[rVV10] CdMnSi (cadmium manganese silicide) (space group P4/nmm) (remark: not the ground state): unit cell volume (6 atoms) = 97.43 Å³
[MACE-MPA-0 (machine-learned potential)] Bi4Ge (space group I4/mmm): volume of the unit cell (Z = 2) = 297.3 Å³
[r2SCAN meta-GGA] L12 LaSn₃ (space group Pm-3m): volume of the conventional unit cell (4 atoms) = 110.5 Å³, volume per atom = 27.62 Å³
[rVV10] C₁₀H₁₂N₂O₈S₂ (space group P-1): unit cell volume (34 atoms) = 349.7 Å³